DFT results

With DFT-r2SCAN, we obtain for La₂PdAu₃Ge₄ (P4mm) a R at λ = 450 nm of 51 %, a R at λ = 550 nm of 53 %, a R at λ = 633 nm of 50 % and a R at λ = 650 nm of 50 %.

Calculations on Ba3Pd4Zn2 (C2/m) with DFT-r2SCAN yield a R at λ = 450 nm of 42 %, a R at λ = 550 nm of 45 %, a R at λ = 633 nm of 46 % and a R at λ = 650 nm of 46 %.

Calculations on ordered Zr₀.₅Ti₂.₅Zn₂ (P4/mmm) with DFT-r2SCAN yield a R at λ = 450 nm of 55 %, a R at λ = 550 nm of 55 %, a R at λ = 633 nm of 57 % and a R at λ = 650 nm of 58 %.

Calculations on Sc₄Rh₂PdCu (R-3m) with DFT-r2SCAN yield a R at λ = 450 nm of 31 %, a R at λ = 550 nm of 47 %, a R at λ = 633 nm of 52 % and a R at λ = 650 nm of 53 %.

Calculations on SrCu₅In₂ (Immm) with DFT-r2SCAN yield a R at λ = 450 nm of 57 %, a R at λ = 550 nm of 74 %, a R at λ = 633 nm of 79 % and a R at λ = 650 nm of 79 %.

With DFT-r2SCAN, we obtain for PrSi (Pnma) a R at λ = 450 nm of 45 %, a R at λ = 550 nm of 45 %, a R at λ = 633 nm of 44 % and a R at λ = 650 nm of 44 %.

Calculations on AuNb2S4 (P3m1) with r2SCAN+rVV10 yield a R at λ = 450 nm of 40 %, a R at λ = 550 nm of 37 %, a R at λ = 633 nm of 33 % and a R at λ = 650 nm of 32 %.

With DFT-r2SCAN, we obtain for Nb₆MoSn (Pm-3) a R at λ = 450 nm of 59 %, a R at λ = 550 nm of 62 %, a R at λ = 633 nm of 64 % and a R at λ = 650 nm of 65 %.

Calculations on YAuZnIn (F-43m) with DFT-r2SCAN yield a R at λ = 450 nm of 60 %, a R at λ = 550 nm of 62 %, a R at λ = 633 nm of 70 % and a R at λ = 650 nm of 72 %.

Calculations on Y2Cu4ZnSi3 (P-4m2) with DFT-r2SCAN yield a R at λ = 450 nm of 44 %, a R at λ = 550 nm of 41 %, a R at λ = 633 nm of 49 % and a R at λ = 650 nm of 49 %.

Calculations on MgAg₆Ga (P-1) with DFT-r2SCAN yield a R at λ = 450 nm of 75 %, a R at λ = 550 nm of 81 %, a R at λ = 633 nm of 85 % and a R at λ = 650 nm of 85 %.

With DFT-r2SCAN, we obtain for BaAu2Ga5 (C2/m) a R at λ = 450 nm of 67 %, a R at λ = 550 nm of 65 %, a R at λ = 633 nm of 66 % and a R at λ = 650 nm of 65 %.